{"compound": "barium hafnium selenide (Ba2HfSe4)", "space_group": "P21/m", "method": "HSE06 hybrid DFT", "unit cell volume (Z = 2) [Å³]": 473.7, "volume per atom [Å³]": 33.84}
{"compound": "CaMgAsBr", "space_group": "Pmm2", "method": "DFT (PBEsol)", "cell volume (Z = 1) [Å³]": 126.6}
{"compound": "manganese iron chromium fluoride (Mn4FeCr3F20)", "space_group": "P-1", "method": "HSE06 hybrid DFT", "unit cell volume (28 atoms) [Å³]": 367.6}
{"compound": "TaPt2Ag intermetallic", "space_group": "I4/mmm", "method": "LAK", "volume of the conventional unit cell [Å³]": 133.1, "number of formula units Z": 2}
{"compound": "zinc oxide (ZnO)", "method": "DFT (PBEsol)", "cell volume [Å³]": 47.44, "number of atoms in the cell": 4}
{"compound": "iron indium selenide (FeIn2Se4)", "space_group": "I-42m", "method": "r2SCAN+rVV10", "unit cell volume [Å³]": 380.7, "number of atoms in the cell": 14}
{"compound": "Sc3AsSe3", "space_group": "Pm-3m", "method": "r2SCAN meta-GGA", "cell volume V [Å³]": 158.5, "number of atoms in the cell": 7, "volume per atom [Å³]": 22.65}
{"compound": "lithium niobium oxide (Li3NbO4)", "space_group": "Cmcm", "method": "r2SCAN meta-GGA", "conventional cell volume (32 atoms) [Å³]": 374.4, "volume per atom [Å³]": 11.70}
{"compound": "Ti2AsTe2", "space_group": "P-3m1", "method": "r2SCAN+rVV10", "cell volume [Å³]": 116.5, "number of atoms in the cell": 5, "volume per atom [Å³]": 23.31}
{"compound": "Pt5ZnSi", "space_group": "P4/mmm", "method": "SG4", "unit cell volume (Z = 1) [Å³]": 104.3}
{"compound": "zirconium tantalum nitride (Zr4TaN7)", "space_group": "C2/m", "method": "HSE06 hybrid DFT", "unit cell volume [Å³]": 280.6, "number of formula units Z": 2}
{"compound": "TaAl4", "space_group": "R-3m", "method": "MACE-MPA-0 (machine-learned potential)", "cell volume (hexagonal axes) [Å³]": 250.1, "number of atoms in the cell": 15}
{"compound": "B2 YIr", "space_group": "Pm-3m", "method": "DFT (PBEsol)", "cell volume V [Å³]": 38.74, "number of atoms in the cell": 2}
{"compound": "CsSbCl6", "space_group": "R-3", "method": "HISS", "unit cell volume (hexagonal axes) [Å³]": 779.4, "number of atoms in the cell": 24, "volume per atom [Å³]": 32.48}
{"compound": "MgCo6Zn6 intermetallic", "space_group": "Immm", "method": "r2SCAN meta-GGA", "unit cell volume (Z = 2) [Å³]": 342.4}
{"compound": "YBi11W4Te4O42", "space_group": "P1", "method": "r2SCAN+U", "volume of the conventional unit cell (62 atoms) [Å³]": 822.7}
{"compound": "CaMn2O4", "space_group": "Pbcm", "method": "r2SCANh", "unit cell volume [Å³]": 302.7, "number of formula units Z": 4}
{"compound": "Pb3S2Se", "space_group": "I4/mmm", "method": "DFT (PBEsol)", "unit cell volume (12 atoms) [Å³]": 319.6, "volume per atom [Å³]": 26.64}
{"compound": "lithium ytterbium tungsten oxide (LiYbW2O8)", "space_group": "P2/c", "method": "HSEsol", "conventional cell volume (24 atoms) [Å³]": 280.6}
{"compound": "Ti2Co3Pt3 intermetallic", "space_group": "R-3m", "method": "MACE-MPA-0 (machine-learned potential)", "cell volume (hexagonal axes, 24 atoms) [Å³]": 329.4}
{"compound": "BaSrPdAg intermetallic", "space_group": "F-43m", "method": "HISS", "cell volume (16 atoms) [Å³]": 490.4}
{"compound": "tantalum sulfide (Ta3S2)", "space_group": "I4/mmm", "method": "rev-vdW-DF2", "cell volume [Å³]": 170.1, "number of atoms in the cell": 10, "volume per atom [Å³]": 17.01}
{"compound": "CsKAuAs", "space_group": "Ama2", "method": "HSE06 hybrid DFT", "unit-cell volume (16 atoms) [Å³]": 550.7}
{"compound": "aragonite-type LaBO3", "method": "r2SCAN meta-GGA", "unit cell volume (Z = 4) [Å³]": 248.0}
{"compound": "Nb2Co2Pd intermetallic", "space_group": "P4/mbm", "method": "r2SCAN meta-GGA", "unit cell volume [Å³]": 142.5, "number of formula units Z": 2, "volume per atom [Å³]": 14.25}
{"compound": "Zn7Al3 intermetallic", "space_group": "C2/m", "method": "PET-OMat-S (machine-learned potential)", "unit cell volume (20 atoms) [Å³]": 312.3, "volume per atom [Å³]": 15.61}
{"compound": "MgFePd6 intermetallic", "space_group": "Fmm2", "method": "r2SCAN meta-GGA", "unit cell volume [Å³]": 475.0, "number of formula units Z": 4, "volume per atom [Å³]": 14.84}
{"compound": "La2Y3LuO9", "space_group": "P3m1", "method": "r2SCAN meta-GGA", "unit cell volume [Å³]": 215.4, "number of atoms in the cell": 15}
{"compound": "Hg7Cu intermetallic", "space_group": "Fmmm", "method": "WC", "remark": "doubtful: it relaxed to a cell whose proportions differ from the given one's by over 8%", "unit cell volume [Å³]": 633.8, "number of formula units Z": 4}
{"compound": "zinc cadmium mercury sulfide (Zn2CdHgS4)", "space_group": "P-42m", "method": "DFT (PBEsol)", "unit cell volume (8 atoms) [Å³]": 175.4}
{"compound": "calcium hafnium oxide (Ca2Hf7O16)", "space_group": "P-31m", "method": "r2SCAN meta-GGA", "unit cell volume [Å³]": 306.8, "number of atoms in the cell": 25, "volume per atom [Å³]": 12.27}
{"compound": "lead titanium oxide (PbTiO3)", "space_group": "R3m", "method": "DFT (PBEsol)", "conventional cell volume (hexagonal axes) [Å³]": 184.7, "number of atoms in the cell": 15}